Calculated properties

r2SCAN+U+rVV10 run on MnAg2Cs2Br6 in R-3m finished: unit cell volume (hexagonal axes, Z = 3) = 1102 Å³
r2SCAN run on Sn2Ag3AuNi6 in P3m1 finished: conventional cell volume = 190.1 Å³, number of atoms in the cell = 12, volume per atom = 15.84 Å³
PBE run on Si6CSnGe4 in Cm finished: volume of the unit cell = 489.7 Å³, number of atoms in the cell = 24
r2SCAN+U run on ordered Ge0.5Si0.5O2 in Pc finished: volume of the conventional unit cell = 178.2 Å³, number of atoms in the cell = 12
PBE run on GeSi3O8 in Imm2 finished: unit cell volume = 406.1 Å³, number of formula units Z = 4
r2SCAN run on Sn2PbSe3 in C2/m finished: volume of the unit cell = 335.3 Å³, number of formula units Z = 2
r2SCAN+rVV10 run on rock-salt europium monotelluride finished: unit cell volume (8 atoms) = 275.4 Å³
PBE run on LaWBO6 in P21 finished: unit cell volume = 236.7 Å³, number of atoms in the cell = 18, volume per atom = 13.15 Å³
r2SCAN+U run on K4Ac3PuO8 in R-3m finished: unit cell volume (hexagonal axes) = 935.0 Å³, number of atoms in the cell = 48, volume per atom = 19.48 Å³
revTPSS run on C15 Ir2Y finished: unit-cell volume = 422.2 Å³, number of formula units Z = 8, volume per atom = 17.59 Å³
PBEsol run on IrCoNb2Si2 in P-4m2 finished: unit cell volume (12 atoms) = 189.2 Å³, volume per atom = 15.77 Å³
PBEsol run on Zr3GeSi in Cmmm finished: cell volume V = 371.4 Å³, number of formula units Z = 4
PBE run on WHfSi4 in Amm2 finished: unit cell volume (12 atoms) = 182.7 Å³
r2SCAN+D3(BJ) run on Zn2Sr in P4/nmm finished: unit cell volume (Z = 2) = 144.2 Å³
MACE-MPA-0 (machine-learned potential) run on ScNbO4 (scandium orthoniobate) in I41/a finished: cell volume V (Z = 4) = 272.9 Å³
r2SCAN+U run on FeInO3 in P63/mmc finished: unit-cell volume (Z = 6) = 354.9 Å³, volume per atom = 11.83 Å³
MACE-MPA-0 (machine-learned potential) run on Sr3Sb2P in P-62m finished: volume of the unit cell (12 atoms) = 412.8 Å³
HSE06 run on Ga3PAs2 in P-3m1 finished: unit cell volume (6 atoms) = 108.8 Å³
r2SCAN run on La2Al3I12Br3 in R-3c finished: volume of the unit cell (hexagonal axes, Z = 6) = 4748 Å³
r2SCAN run on Lu2CN in R-3m finished: unit cell volume (hexagonal axes, Z = 3) = 168.8 Å³
r2SCAN run on ZnSc2SiO6 in R3 finished: cell volume V (hexagonal axes) = 321.9 Å³, number of atoms in the cell = 30, volume per atom = 10.73 Å³
r2SCAN run on WMn2ZnN4 in Pmn21 finished: volume of the unit cell (16 atoms) = 200.6 Å³
PBEsol run on RhTi in P4/mmm finished: cell volume V (2 atoms) = 28.86 Å³
rigid-ion Morse (force field) run on CoMgO2 in Cm (remark: not the ground state) finished: cell volume (32 atoms) = 384.7 Å³
PBE run on anti-La2O3-type Mg3Sb2 finished: unit cell volume = 133.0 Å³, number of formula units Z = 1
PBE run on Mo2W3N5 in P-6m2 finished: conventional cell volume = 103.2 Å³, number of formula units Z = 1
PET-OMat-S (machine-learned potential) run on Pt2IrMn in P4/mmm (remark: not the ground state) finished: unit cell volume (4 atoms) = 58.98 Å³
r2SCAN+rVV10 run on MoHg24Mg7NSe31 in R3m finished: cell volume (hexagonal axes) = 5341 Å³, number of formula units Z = 3
N12 run on ordered Co2HfSi1.5Ge0.5 in Amm2 finished: cell volume (20 atoms) = 263.8 Å³
r2SCAN+rVV10 run on BeSO4·4H2O in P-4m2 finished: unit-cell volume = 170.8 Å³, number of formula units Z = 1, volume per atom = 9.490 Å³
r2SCAN run on T2-Al2MgC2 in P-3m1 finished: cell volume (5 atoms) = 56.76 Å³
PBEsol run on InGaAlP3 in P3m1 finished: unit cell volume = 131.5 Å³, number of atoms in the cell = 6